DFT results

r²SCAN predicts that La2BeSiN [P21/m, no. 11] has a mean Bader basin volume (La) of 22.9 Å³, a mean Bader basin volume (Be) of 3.7 Å³, a mean Bader basin volume (Si) of 35.2 Å³ and a mean Bader basin volume (N) of 17.1 Å³. r²SCAN gives X2-scandium oxyorthosilicate a mean Bader basin volume (Sc) of 8.8 Å³, a mean Bader basin volume (Si) of 2.7 Å³ and a mean Bader basin volume (O) of 14.7 Å³. r²SCAN gives Ba2PtAu3Sn4 [P-4m2, no. 115] a mean Bader basin volume (Ba) of 26.7 Å³, a mean Bader basin volume (Pt) of 26.9 Å³, a mean Bader basin volume (Au) of 27.9 Å³ and a mean Bader basin volume (Sn) of 23.6 Å³. r²SCAN gives Y8As3PSe4 [R-3m, no. 166] a mean Bader basin volume (Y) of 15.8 Å³, a mean Bader basin volume (As) of 32.8 Å³, a mean Bader basin volume (P) of 31.2 Å³ and a mean Bader basin volume (Se) of 32.6 Å³. r²SCAN predicts that Ba2CuGa7 [P4mm, no. 99] has a mean Bader basin volume (Ba) of 25.7 Å³, a mean Bader basin volume (Cu) of 18.4 Å³ and a mean Bader basin volume (Ga) of 21.1 Å³. r²SCAN gives BaGa(BO3)F2 [P63/m, no. 176] a mean Bader basin volume (Ba) of 22.7 Å³, a mean Bader basin volume (Ga) of 7.5 Å³, a mean Bader basin volume (B) of 1.4 Å³, a mean Bader basin volume (O) of 13.7 Å³ and a mean Bader basin volume (F) of 13.3 Å³. r²SCAN predicts that Ti2Ta2C3 [C2/m] has a mean Bader basin volume (Ti) of 8.7 Å³, a mean Bader basin volume (Ta) of 14.8 Å³ and a mean Bader basin volume (C) of 12.1 Å³. r²SCAN predicts that La2Fe5Co12 [R-3m, no. 166] has a mean Bader basin volume (La) of 19.5 Å³, a mean Bader basin volume (Fe) of 11.7 Å³ and a mean Bader basin volume (Co) of 13.3 Å³. r²SCAN gives Sc2Cu3Al5 [Cmc21] a mean Bader basin volume (Sc) of 11.5 Å³, a mean Bader basin volume (Cu) of 25.1 Å³ and a mean Bader basin volume (Al) of 11.9 Å³. r²SCAN gives Ba2CrH7 [C2/c, no. 15] a mean Bader basin volume (Ba) of 27.4 Å³, a mean Bader basin volume (Cr) of 10.9 Å³ and a mean Bader basin volume (H) of 11.3 Å³. r²SCAN predicts that ScZnSn [P63/mmc, no. 194] has a mean Bader basin volume (Sc) of 12.9 Å³, a mean Bader basin volume (Zn) of 18.0 Å³ and a mean Bader basin volume (Sn) of 28.5 Å³. r²SCAN gives NiIrSi [Pnma, no. 62] a mean Bader basin volume (Ni) of 10.2 Å³, a mean Bader basin volume (Ir) of 18.1 Å³ and a mean Bader basin volume (Si) of 8.2 Å³. r²SCAN gives PuRhGa [P-62m, no. 189] a mean Bader basin volume (Pu) of 20.1 Å³, a mean Bader basin volume (Rh) of 20.7 Å³ and a mean Bader basin volume (Ga) of 16.2 Å³. r²SCAN gives NiIrGe2 [Pmc21, no. 26] a mean Bader basin volume (Ni) of 12.1 Å³, a mean Bader basin volume (Ir) of 18.3 Å³ and a mean Bader basin volume (Ge) of 13.8 Å³. r²SCAN predicts that CaBi2TcO6 [P21/c] has a mean Bader basin volume (Ca) of 11.3 Å³, a mean Bader basin volume (Bi) of 17.8 Å³, a mean Bader basin volume (Tc) of 10.6 Å³ and a mean Bader basin volume (O) of 13.2 Å³. r²SCAN predicts that Be2Cm2GeO7 [P-421m, no. 113] has a mean Bader basin volume (Be) of 1.4 Å³, a mean Bader basin volume (Cm) of 16.8 Å³, a mean Bader basin volume (Ge) of 7.3 Å³ and a mean Bader basin volume (O) of 13.6 Å³.